First-principles data

We ran PBEsol on yttrium hypocarbide (P6₃/mmc) and found that its volume of the conventional unit cell is 135.6 Å³ and its number of atoms in the cell is 6.
When GeSiS₃ (P1) is calculated with r2SCAN, the volume of the conventional unit cell (Z = 4) is 520.4 Å³ and the volume per atom is 26.02 Å³.
We ran MACE-MPA-0 (machine-learned potential) on TiNb₂Au₉ (P-3m1) and found that its volume of the conventional unit cell is 218.4 Å³ and its number of atoms in the cell is 12.
We ran PBEsol on CePd₂In (P6₃/mmc) and found that its volume of the conventional unit cell is 162.6 Å³ and its number of formula units Z is 2.
We ran MACE-MPA-0 (machine-learned potential) on Zr6MnAu (Fmmm) and found that its volume of the conventional unit cell is 673.1 Å³ and its number of formula units Z is 4.
We ran PBEsol on Ta₂MoO₈ (Cmmm) and found that its volume of the conventional unit cell is 302.7 Å³ and its number of atoms in the cell is 22.
When 1T-nickel ditelluride (P-3m1) is calculated with PBEsol, the volume of the conventional unit cell (3 atoms) is 65.33 Å³ and the volume per atom is 21.78 Å³.
When NaAlGe₃O₈ (R-3m) is calculated with HSE06, the volume of the conventional unit cell (hexagonal axes, Z = 3) is 407.9 Å³.
We ran r2SCAN on fluorite-type SiO2 (Fm-3m) and found that its volume of the conventional unit cell (12 atoms) is 93.04 Å³.
We ran r2SCAN on Sc₈Zr₄Co₂RuSnGe₂ (Immm) and found that its volume of the conventional unit cell is 737.6 Å³ and its number of atoms in the cell is 36.
When RbTlO2 (R-3m) is calculated with PBEsol, the volume of the conventional unit cell (hexagonal axes, Z = 3) is 199.8 Å³.
When CdSnSi₂O₇ (C2) is calculated with r2SCAN, the volume of the conventional unit cell is 263.5 Å³ and the number of atoms in the cell is 22.